Simulation summary

## SrTeSe₂ (space group Pm), point defect Cl_Se, direct coordinates 0.51 0.25 0.14, Wyckoff symbol 2c
r2SCAN+rVV10 with HSE06 band edges results
(0/1+) CTL above the VBM: 0.93 eV
(0/1+) CTL below the CBM: 0.01 eV